According to r2SCAN+U, Ba2CuF14MgNi2 [P-1] has a ΔE_hull of 38 meV/atom, a Fermi-level density of states of 0.14 per eV per atom, a γ_band of 6.8 mJ/(mol K²) and a ρ_calc of 4.90 g cm⁻³.
At the DFT-r2SCAN level, Fe5Pd6Cu [Immm] shows a ΔE_hull of 19 meV/atom, an E_coh per atom of 4.44 eV per atom, a Fermi-level density of states of 0.48 per eV per atom, a γ_band of 13.6 mJ/(mol K²) and a ρ_calc of 9.94 g cm⁻³.
According to DFT-r2SCAN, Y4Mg5Ni2 [P2/m] has a ΔE_hull of 44 meV/atom, an E_coh per atom of 3.29 eV per atom, a Fermi-level density of states of 0.70 per eV per atom, a γ_band of 18.0 mJ/(mol K²) and a ρ_calc of 3.67 g cm⁻³.
According to r2SCAN+rVV10, AsSeSn2 [I4_1/amd] has a ΔE_hull of 49 meV/atom, an E_coh per atom of 3.41 eV per atom, a Fermi-level density of states of 0.35 per eV per atom, a γ_band of 3.28 mJ/(mol K²), a ρ_calc of 6.49 g cm⁻³ and a formation energy E_f calculated with spin–orbit coupling (SOC) of -0.230 eV per atom.
According to DFT-r2SCAN, HoNiAl [P-62m] has a ΔE_hull of 7 meV/atom, a Fermi-level density of states of 0.76 per eV per atom, a γ_band of 5.37 mJ/(mol K²) and a ρ_calc of 7.87 g cm⁻³.
According to DFT-r2SCAN, Fe6CoGe [P4/mmm] has a ΔE_hull of 31 meV/atom, an E_coh per atom of 4.65 eV per atom, a Fermi-level density of states of 0.56 per eV per atom, a γ_band of 10.64 mJ/(mol K²) and a ρ_calc of 8.14 g cm⁻³.
At the DFT-r2SCAN level, Ba2GaO6Pt [R-3m] shows a ΔE_hull of 40 meV/atom, an E_coh per atom of 4.96 eV per atom, a Fermi-level density of states of 0.40 per eV per atom, a γ_band of 9.5 mJ/(mol K²), a ρ_calc of 7.75 g cm⁻³ and a formation energy E_f calculated with spin–orbit coupling (SOC) of -2.020 eV per atom.
According to r2SCAN+rVV10, Ba6OP3 [Cmc2_1] has a ΔE_hull of 58 meV/atom, an E_coh per atom of 4.15 eV per atom, a Fermi-level density of states of 0.24 per eV per atom, a γ_band of 5.7 mJ/(mol K²) and a ρ_calc of 4.29 g cm⁻³.
According to DFT-r2SCAN, AsCeH2Ni [P6_3/mmc] has a ΔE_hull of 0.0 meV/atom, an E_coh per atom of 4.06 eV per atom, a Fermi-level density of states of 0.34 per eV per atom, a γ_band of 3.95 mJ/(mol K²) and a ρ_calc of 7.28 g cm⁻³.
At the DFT-r2SCAN level, GaVO2 [R-3m] shows a ΔE_hull of 146 meV/atom, an E_coh per atom of 5.27 eV per atom, a Fermi-level density of states of 0.25 per eV per atom, a γ_band of 2.36 mJ/(mol K²) and a ρ_calc of 5.64 g cm⁻³.
At the DFT-r2SCAN level, La6CoNiIn2 [P-1] shows a ΔE_hull of 58 meV/atom, an E_coh per atom of 4.10 eV per atom, a Fermi-level density of states of 0.79 per eV per atom, a γ_band of 18.6 mJ/(mol K²) and a ρ_calc of 6.37 g cm⁻³.
According to DFT-r2SCAN, Au2RhY3Zn3 [P-62m] has a ΔE_hull of 21 meV/atom, an E_coh per atom of 3.96 eV per atom, a Fermi-level density of states of 0.77 per eV per atom, a γ_band of 16.38 mJ/(mol K²), a ρ_calc of 8.80 g cm⁻³ and a formation energy E_f calculated with spin–orbit coupling (SOC) of -0.748 eV per atom.
At the r2SCAN+rVV10 level, Ce2Se6Tl [Immm] shows a ΔE_hull of 0.0 meV/atom, an E_coh per atom of 4.40 eV per atom, a Fermi-level density of states of 0.57 per eV per atom, a γ_band of 12.06 mJ/(mol K²), a ρ_calc of 6.25 g cm⁻³ and a formation energy E_f calculated with spin–orbit coupling (SOC) of -1.360 eV per atom.
According to DFT-r2SCAN, BiMg8Pd2 [C2/m] has a ΔE_hull of 42 meV/atom, an E_coh per atom of 2.54 eV per atom, a Fermi-level density of states of 0.37 per eV per atom, a γ_band of 9.7 mJ/(mol K²), a ρ_calc of 4.43 g cm⁻³ and a formation energy E_f calculated with spin–orbit coupling (SOC) of -0.333 eV per atom.
At the DFT-r2SCAN level, AlCoMn2 [P4mm] shows a ΔE_hull of 37 meV/atom, an E_coh per atom of 3.98 eV per atom, a Fermi-level density of states of 0.52 per eV per atom, a γ_band of 4.88 mJ/(mol K²) and a ρ_calc of 6.35 g cm⁻³.
According to DFT-r2SCAN, HfTi2 [P-62m] has a ΔE_hull of 62 meV/atom, an E_coh per atom of 5.20 eV per atom, a Fermi-level density of states of 0.77 per eV per atom, a γ_band of 5.43 mJ/(mol K²), a ρ_calc of 7.97 g cm⁻³ and a formation energy E_f calculated with spin–orbit coupling (SOC) of 0.041 eV per atom.